Computed values

At the r2SCAN+D3(BJ) level, VW3 [Fm-3m] shows a unit cell volume of 240.6 Å³ and a number of formula units Z of 4. According to SevenNet-l3i5 (machine-learned potential), Ti3VMo4Pd4 [Pmm2] has a unit-cell volume (Z = 1) of 187.6 Å³.